Calculated properties

crystal	symmetry	method	remark	result
monoclinic Pb6I3Br11	C2/m	r²SCAN+rVV10	-	cell volume 1363 Å³; number of formula units Z 2
Ta2O5	Pmmn	PBE	-	cell volume V (Z = 2) 198.0 Å³; volume per atom 14.14 Å³
MnPt6Al5	C2/m	r2SCAN	-	unit cell volume (Z = 2) 347.8 Å³; volume per atom 14.49 Å³
trigonal Zn2Hg2Se3Te	P3m1	Stillinger-Weber (force field)	-	cell volume 213.3 Å³; number of formula units Z 1
CdPb3Sn2Se4Te2	C2	PBEsol	doubtful: it relaxed to a cell whose proportions differ from the given one's by over 8%	volume of the unit cell (Z = 2) 680.5 Å³
NaLi2As	Fm-3m	PBEsol	-	unit cell volume 259.7 Å³; number of formula units Z 4
Cu2GaInO4	P-3m1	SevenNet-0 (machine-learned potential)	-	unit cell volume 102.3 Å³; number of atoms in the cell 8; volume per atom 12.79 Å³
hexagonal Nb6FeBi2	P-62m	r²SCAN+rVV10	-	unit cell volume (9 atoms) 168.6 Å³; volume per atom 18.74 Å³
RuCoSi2	P4/mmm	PBE	-	volume of the conventional unit cell (Z = 1) 46.91 Å³
monoclinic Mg2RhGe2	C2/m	r2SCAN	-	volume of the conventional unit cell 355.2 Å³; number of formula units Z 4; volume per atom 17.76 Å³
rhombohedral Pb3SnSe3I2	R3m	r²SCAN+rVV10	-	conventional cell volume (hexagonal axes, Z = 3) 880.7 Å³; volume per atom 32.62 Å³
cubic VMg3Se4	P-43m	mBEEF	-	unit cell volume (Z = 1) 226.5 Å³